{"compound": "Co5Si3", "space_group": "I4/mcm", "method": "r²SCAN", "net moment [μB/atom]": 0.6}
{"compound": "Be3MgSiN4", "space_group": "P21/m", "method": "r²SCAN", "net moment [μB/atom]": 0.0}
{"compound": "mullite-type Mn2BiO5", "method": "revPBE", "remark": "in its own antiferromagnetic order", "net moment [μB/atom]": 0.0}
{"compound": "Sn2TeI2", "space_group": "P21/m", "method": "r²SCAN+rVV10", "net moment [μB/atom]": 0.0}
{"compound": "Ba2BiMnO6", "space_group": "Fm-3m", "method": "r²SCAN+U", "net moment [μB/atom]": 0.0}
{"compound": "CoRh2Ir", "space_group": "I4/mmm", "method": "r²SCAN", "net moment [μB/atom]": 0.0}
{"compound": "ordered Mg0.5Zn0.5Ni", "space_group": "Fm-3m", "method": "r²SCAN", "net moment [μB/atom]": 0.1}
{"compound": "Al2Cd2Hf8N5", "space_group": "R3m", "method": "r²SCAN", "net moment [μB/atom]": 0.0}
{"compound": "BaVOF4", "space_group": "Pca21", "method": "r²SCAN+U", "net moment [μB/atom]": 0.1}
{"compound": "GaNbZr", "space_group": "I4/mmm", "method": "r²SCAN", "net moment [μB/atom]": 0.0}
{"compound": "ZnCu2Mn", "space_group": "P4/mmm", "system": "(001)-plane biaxial strain: -1%", "method": "HSE06", "net moment [μB/atom]": 0.0}
{"compound": "CoNiF4", "space_group": "Cmmm", "method": "r²SCAN+U", "net moment [μB/atom]": 0.2}
{"compound": "VCsI3", "space_group": "P63/mmc", "method": "r²SCAN+U+rVV10", "net moment [μB/atom]": 0.0}
{"compound": "Cu2Ti3O", "space_group": "P4132", "method": "r²SCAN", "net moment [μB/atom]": 0.0}
{"compound": "Mn2BaPSb", "space_group": "I4mm", "system": "↑↓↑↓ spin stacking of (001) planes", "method": "r²SCAN", "net moment [μB/atom]": 0.0}
{"compound": "Fe15Pt", "space_group": "Pm-3m", "method": "AM05", "net moment [μB/atom]": 2.3}